Calculated properties

| Formula | Space group | Theory | Result |
|---|---|---|---|
| Pd5YP | P4/mmm, #123 | r2SCAN meta-GGA | intraband plasma frequency 3.28 eV; rms electron group velocity at EF 4.60 ×10⁵ m/s; product of electrical resistivity ρ and carrier mean free path λ 24.1 ×10⁻¹⁶ Ω m²; minimum plasma energy ħω_p 3.16 eV; ħω_p (max) 3.52 eV; best-axis ρλ 23.8 ×10⁻¹⁶ Ω m² |
| NiTi | P-3, #147 | r2SCAN meta-GGA | intraband plasma frequency 2.08 eV; rms electron group velocity at EF 1.82 ×10⁵ m/s; product of electrical resistivity ρ and carrier mean free path λ 23.8 ×10⁻¹⁶ Ω m²; minimum plasma energy ħω_p 2.04 eV; ħω_p (max) 2.17 eV; best-axis ρλ 22.2 ×10⁻¹⁶ Ω m² |
| Al8Fe4Hf | I4/mmm, #139 | r2SCAN meta-GGA | intraband plasma frequency 3.62 eV; rms electron group velocity at EF 4.17 ×10⁵ m/s; product of electrical resistivity ρ and carrier mean free path λ 17.8 ×10⁻¹⁶ Ω m²; minimum plasma energy ħω_p 2.94 eV; ħω_p (max) 3.92 eV; best-axis ρλ 15.3 ×10⁻¹⁶ Ω m² |
| RhNi4Mo | C2/m, #12 | r2SCAN meta-GGA | intraband plasma frequency 3.77 eV; rms electron group velocity at EF 2.65 ×10⁵ m/s; product of electrical resistivity ρ and carrier mean free path λ 10.0 ×10⁻¹⁶ Ω m²; minimum plasma energy ħω_p 3.50 eV; ħω_p (max) 4.20 eV; best-axis ρλ 8.27 ×10⁻¹⁶ Ω m² |
| Zn3Au12Ag | P4/mmm, #123 | r2SCAN meta-GGA | intraband plasma frequency 7.19 eV; rms electron group velocity at EF 10.6 ×10⁵ m/s; product of electrical resistivity ρ and carrier mean free path λ 10.4 ×10⁻¹⁶ Ω m²; minimum plasma energy ħω_p 6.97 eV; ħω_p (max) 7.30 eV; best-axis ρλ 10.1 ×10⁻¹⁶ Ω m² |
| ThCr2Si2-type LaCo2Si2 | I4/mmm | r2SCAN meta-GGA | intraband plasma frequency 3.50 eV; rms electron group velocity at EF 3.59 ×10⁵ m/s; product of electrical resistivity ρ and carrier mean free path λ 15.7 ×10⁻¹⁶ Ω m²; minimum plasma energy ħω_p 3.20 eV; ħω_p (max) 4.04 eV; best-axis ρλ 12.3 ×10⁻¹⁶ Ω m² |
| Cu2PdBa2 | C2/m, #12 | r2SCAN meta-GGA | intraband plasma frequency 2.70 eV; rms electron group velocity at EF 3.98 ×10⁵ m/s; product of electrical resistivity ρ and carrier mean free path λ 28.7 ×10⁻¹⁶ Ω m²; minimum plasma energy ħω_p 2.30 eV; ħω_p (max) 3.09 eV; best-axis ρλ 21.4 ×10⁻¹⁶ Ω m² |
| C18H16BrS8 | P-1, #2 | r²SCAN+rVV10 | intraband plasma frequency 0.78 eV; rms electron group velocity at EF 1.49 ×10⁵ m/s; product of electrical resistivity ρ and carrier mean free path λ 128 ×10⁻¹⁶ Ω m²; minimum plasma energy ħω_p 0.05 eV; ħω_p (max) 1.15 eV; best-axis ρλ 64.2 ×10⁻¹⁶ Ω m² |
| Ag2Ba3Ge4 | C2/m, #12 | r2SCAN meta-GGA | intraband plasma frequency 2.39 eV; rms electron group velocity at EF 3.45 ×10⁵ m/s; product of electrical resistivity ρ and carrier mean free path λ 35.9 ×10⁻¹⁶ Ω m²; minimum plasma energy ħω_p 1.17 eV; ħω_p (max) 3.17 eV; best-axis ρλ 22.8 ×10⁻¹⁶ Ω m² |
| AlMn8Nb2Ta | P3m1, #156 | r2SCAN meta-GGA | intraband plasma frequency 1.50 eV; rms electron group velocity at EF 1.36 ×10⁵ m/s; product of electrical resistivity ρ and carrier mean free path λ 32.9 ×10⁻¹⁶ Ω m²; minimum plasma energy ħω_p 1.06 eV; ħω_p (max) 2.13 eV; best-axis ρλ 17.6 ×10⁻¹⁶ Ω m² |
| InIr4La2Sb3 | P-4m2, #115 | r2SCAN meta-GGA | intraband plasma frequency 3.39 eV; rms electron group velocity at EF 3.91 ×10⁵ m/s; product of electrical resistivity ρ and carrier mean free path λ 18.4 ×10⁻¹⁶ Ω m²; minimum plasma energy ħω_p 2.68 eV; ħω_p (max) 3.70 eV; best-axis ρλ 15.6 ×10⁻¹⁶ Ω m² |
| In3Cu2La3 | C2/m, #12 | r2SCAN meta-GGA | intraband plasma frequency 2.77 eV; rms electron group velocity at EF 2.97 ×10⁵ m/s; product of electrical resistivity ρ and carrier mean free path λ 21.5 ×10⁻¹⁶ Ω m²; minimum plasma energy ħω_p 2.18 eV; ħω_p (max) 3.11 eV; best-axis ρλ 18.8 ×10⁻¹⁶ Ω m² |
| IrLaB | Cmce, #64 | r2SCAN meta-GGA | intraband plasma frequency 2.58 eV; rms electron group velocity at EF 3.32 ×10⁵ m/s; product of electrical resistivity ρ and carrier mean free path λ 25.6 ×10⁻¹⁶ Ω m²; minimum plasma energy ħω_p 2.43 eV; ħω_p (max) 2.80 eV; best-axis ρλ 21.9 ×10⁻¹⁶ Ω m² |
| LiEuBO3 | C2/m | r2SCAN meta-GGA | intraband plasma frequency 0.21 eV; rms electron group velocity at EF 1.04 ×10⁵ m/s; minimum plasma energy ħω_p 0.16 eV; ħω_p (max) 0.27 eV; spin polarization of the current 100 % |
| Zr5O2 | C2/c | r2SCAN meta-GGA | intraband plasma frequency 1.97 eV; rms electron group velocity at EF 2.74 ×10⁵ m/s; product of electrical resistivity ρ and carrier mean free path λ 36.9 ×10⁻¹⁶ Ω m²; minimum plasma energy ħω_p 1.72 eV; ħω_p (max) 2.35 eV; best-axis ρλ 26.9 ×10⁻¹⁶ Ω m² |
| In3ZnRh4 | P4/mmm, #123 | r2SCAN meta-GGA | intraband plasma frequency 4.45 eV; rms electron group velocity at EF 7.69 ×10⁵ m/s; product of electrical resistivity ρ and carrier mean free path λ 21.4 ×10⁻¹⁶ Ω m²; minimum plasma energy ħω_p 4.05 eV; ħω_p (max) 4.63 eV; best-axis ρλ 19.9 ×10⁻¹⁶ Ω m² |
| ZnPtPdFe | I-4m2, #119 | r2SCAN meta-GGA | intraband plasma frequency 5.51 eV; rms electron group velocity at EF 7.19 ×10⁵ m/s; product of electrical resistivity ρ and carrier mean free path λ 16.4 ×10⁻¹⁶ Ω m²; minimum plasma energy ħω_p 4.94 eV; ħω_p (max) 6.50 eV; best-axis ρλ 13.3 ×10⁻¹⁶ Ω m² |
| Al24Pd9La4 | P-1, #2 | r2SCAN meta-GGA | intraband plasma frequency 2.98 eV; rms electron group velocity at EF 5.49 ×10⁵ m/s; product of electrical resistivity ρ and carrier mean free path λ 32.7 ×10⁻¹⁶ Ω m²; minimum plasma energy ħω_p 1.99 eV; ħω_p (max) 3.41 eV; best-axis ρλ 25.5 ×10⁻¹⁶ Ω m² |
| PbPd5Sb | P4/mmm, #123 | r2SCAN meta-GGA | intraband plasma frequency 4.23 eV; rms electron group velocity at EF 5.63 ×10⁵ m/s; product of electrical resistivity ρ and carrier mean free path λ 16.6 ×10⁻¹⁶ Ω m²; minimum plasma energy ħω_p 4.05 eV; ħω_p (max) 4.58 eV; best-axis ρλ 15.8 ×10⁻¹⁶ Ω m² |
| Ga8As7N | F-43m, #216 | r2SCAN meta-GGA | intraband plasma frequency 0.70 eV; rms electron group velocity at EF 2.54 ×10⁵ m/s; product of electrical resistivity ρ and carrier mean free path λ 277 ×10⁻¹⁶ Ω m² |
| YAu8In2 | C2/m | r2SCAN meta-GGA | intraband plasma frequency 5.23 eV; rms electron group velocity at EF 8.21 ×10⁵ m/s; product of electrical resistivity ρ and carrier mean free path λ 15.6 ×10⁻¹⁶ Ω m²; minimum plasma energy ħω_p 4.35 eV; ħω_p (max) 5.96 eV; best-axis ρλ 12.5 ×10⁻¹⁶ Ω m² |
| AlHf2Si | Amm2, #38 | r2SCAN meta-GGA | intraband plasma frequency 4.30 eV; rms electron group velocity at EF 5.25 ×10⁵ m/s; product of electrical resistivity ρ and carrier mean free path λ 14.6 ×10⁻¹⁶ Ω m²; minimum plasma energy ħω_p 3.73 eV; ħω_p (max) 4.95 eV; best-axis ρλ 11.3 ×10⁻¹⁶ Ω m² |
| AuSc2 | P-62m, #189 | r2SCAN meta-GGA | intraband plasma frequency 2.00 eV; rms electron group velocity at EF 2.35 ×10⁵ m/s; product of electrical resistivity ρ and carrier mean free path λ 31.7 ×10⁻¹⁶ Ω m²; minimum plasma energy ħω_p 1.86 eV; ħω_p (max) 2.06 eV; best-axis ρλ 27.7 ×10⁻¹⁶ Ω m² |
| Tb4SiBr6 | Pbam | r²SCAN+rVV10 | intraband plasma frequency 1.89 eV; rms electron group velocity at EF 3.97 ×10⁵ m/s; product of electrical resistivity ρ and carrier mean free path λ 57.4 ×10⁻¹⁶ Ω m²; minimum plasma energy ħω_p 0.40 eV; ħω_p (max) 3.22 eV; best-axis ρλ 20.0 ×10⁻¹⁶ Ω m² |